| formula | space group | method | unit cell volume [Å³] | number of formula units Z |
|---|---|---|---|---|
| NbMoCu6 | P4/mmm | MACE-MPA-0 (machine-learned potential) | 106.4 | 1 |